CuMgInTe3 in Cm, F on Te's site, site 2a at 0.84 0 0.6 | r²SCAN+rVV10 with HSE06 band edges | (0/1+) CTL above the VBM 0.57 eV | (0/1+) CTL below the CBM 0.85 eV | (1-/0) CTL above the VBM 0.72 eV | (1-/0) CTL below the CBM 0.70 eV
tetragonal Al2CS in P-4m2, V_S | DD-RSH-CAM (remark: further charges may be stable) | (1+/2+) CTL above the VBM 1.04 eV | (1+/2+) CTL below the CBM 0.49 eV